First-principles data

1. V2MoB2 [P4/mbm]: r2SCAN CIE 1976 lightness 79, a* -1, CIE 1976 b* coordinate -1, chroma (C*ab) 1